Calculated properties

Within r²SCAN + SOC, K2YbMgBi2 (space group #115) is found to have a valence-band spin splitting of 28 meV and a spin-orbit-induced spin splitting in the conduction band of 0.00 meV.